Calculated properties

Calculations on RbPrS2 (No. 166) (T = 300 K) with r2SCAN+rVV10 yield a phonon thermal conductivity in the a direction inside one 100 nm grain of 3.3 W/(m·K), a single-grain lattice thermal conductivity κl (b axis, 100 nm grain) of 3.3 W/(m·K) and a κL along c in a single 100 nm grain of 1.6 W/(m·K).
Calculations on C12H14Cl2N2Sn (No. 14) with r2SCAN+rVV10 yield a B0 of 18 GPa.
Calculations on MnTiN2 (No. 141) with DFT (r2SCAN) yield a maximum ρλ over the transport axes of 28.2 ×10⁻¹⁶ Ω m² and a current spin polarisation P of -36 %.
Calculations on Ca2IrAuC (No. 123) with DFT (r2SCAN) yield a maximum ρλ over the transport axes of 53.8 ×10⁻¹⁶ Ω m².
Calculations on ZnIn2SeS3 (No. 10) with hybrid DFT (HSE06) yield a computed electronic band gap of 2.14 eV.
Calculations on a Na2CdCl4(010) slab (No. 55) (Cl-terminated, with Na beneath, from the bulk band edges) with hybrid DFT (HSE06) yield a surface ionization energy of 7.69 eV.
Calculations on amorphous SiO2/largely crystalline HfO2 with an oxide layer of 75% V and 25% W with DFT (r2SCAN) (remark: a learned potential made the glass) yield a change in thickness on adding the layer of 3.806 angstrom.
With r2SCAN+rVV10, we obtain for Rb2Sn2S5 (C2/c) an occupied S 3p band center relative to the valence band maximum of -1.63 eV.
With r2SCAN+rVV10, we obtain for MgSiAsP (No. 24) a total (electronic + ionic) dielectric constant of 10.4.
Calculations on ordered HgSe0.5Te0.5 (No. 156) (uniaxial strain ε = +1.5% along [1-100]) with PET-OMAD-S (machine-learned potential) yield a cell volume per atom of 31.8 Å³/atom.
With r2SCAN+rVV10, we obtain for Bi5Se8 (F-43m) a calculated density of 6.49 g/cc, an energy above the convex hull of competing phases of 115 meV per atom, a cohesive energy per atom of 2.95 eV/atom and a density of states at the Fermi energy of 0.60 per eV per atom.
With DFT (r2SCAN), we obtain for CaPd2Al9 (No. 141) a bare intraband plasma frequency ħω_p of 3.47 eV, a lowest of the three principal unscreened plasma energies of 2.88 eV, a lowest plasmon energy of 15.74 eV, a plasmonic quality factor −ε1/ε2 at 633 nm of 0.47, a percentage of solar radiation absorbed by an opaque slab of 29 % and a luminous transmittance of a 10 nm thick film of 15 %.